compound & symmetry & theory & result \\
\hline
LiFePO4 & Pnma & r2SCAN+D4 & unit cell volume (28 atoms) 285.0 Å³ \\
At2BaCdH2O2 & Cm & HSE06 & unit cell volume (16 atoms) 414.6 Å³; volume per atom 25.91 Å³ \\
N2TiZn & P3m1 & PET-OMat-S (machine-learned potential) & unit cell volume (4 atoms) 43.48 Å³ \\
Al2AsIn3P4 & Imm2 & r²SCAN & unit cell volume (20 atoms) 479.9 Å³ \\
Pb4S2Se3Sn4Te3 & P2/m & vdW-DF3-opt1 & unit cell volume 463.0 Å³; number of atoms in the cell 16 \\
InSn & P4/mmm & PBEsol & unit cell volume (2 atoms) 52.22 Å³ \\
NiRhRuTa & Pmmm & BEEF-vdW & unit cell volume 56.62 Å³; number of formula units Z 1 \\
CaF6InV & P312 & r2SCAN+U & unit cell volume (9 atoms) 159.6 Å³ \\
GaHfZr4 & P4/mmm & PBEsol & unit cell volume 125.1 Å³; number of formula units Z 1; volume per atom 20.86 Å³ \\
BiIn4S3 & I4/mmm & HSE06 & unit cell volume (Z = 2) 393.4 Å³ \\
Fe3Nb2Ni & P63/mmc & r²SCAN & unit cell volume 159.4 Å³; number of atoms in the cell 12 \\
C3Nb5Se6Ta & Cm & rVV10 & unit cell volume 538.0 Å³; number of atoms in the cell 30 \\
MgCdZn2Se4 & Cm & PBE+D3(BJ) & unit cell volume (16 atoms) 403.6 Å³ \\
Al5CoNi & R3m & r²SCAN & unit cell volume (hexagonal axes, Z = 3) 288.7 Å³ \\
InGaNAs & Cm & PBEsol & unit cell volume (Z = 6) 478.9 Å³; volume per atom 19.96 Å³ \\
AlAs2Ga & P3m1 & PBE & unit cell volume 189.1 Å³; number of formula units Z 2; volume per atom 23.64 Å³ \\